Computed values

formula; symmetry; system; method; result
cubic CS2; Pa-3; +0.8% biaxial strain in the (001) plane; HSE06+D3; "computed Eg (direct) 4.490 eV; E(ε) − E(0) -0.009 meV atom⁻¹; average in-plane stress (tensile positive) 0.045 GPa"
rhombohedral ordered In0.2Ga0.2Al0.6N; R3m; -1.5% biaxial strain in the (0001) plane; HSE06; computed Eg (direct) 2.362 eV
tetragonal ordered Cs1.5Rb0.5Te; P-4m2; on the lattice of Cs3RbSe2; r2SCAN0; computed Eg (direct) 3.649 eV
half-Heusler ZrPdPb; F-43m; -; QSGW; computed Eg (direct) 1.431 eV
orthorhombic Zn2AsN3; Cmc2_1; -; HSE06; computed Eg (direct) 3.145 eV
monoclinic RbTaSCl4; C2; -1% biaxial strain in the (010) plane; r2SCAN50; computed Eg (direct) 6.385 eV
orthorhombic C3H5N3O8; Cmc2_1; -; rVV10; computed Eg (direct) 3.465 eV
hexagonal RbCuSe; P6_3/mmc; -; HSE06; "computed Eg (direct) 1.300 eV; median energy of optical excitations 5.550 eV"